DFT results

With Meep, on r2SCAN+rVV10, we obtain for joséite-A (Bi4S2Te) a wire-grid extinction ratio at 193 nm of 7.4 dB and a wire-grid transmittance at 193 nm of 21 %.